Computed values

Compound  Symmetry  Method  N(EF) with SOC [per eV per atom]
SiTe  P-3m1  r²SCAN+rVV10  0.06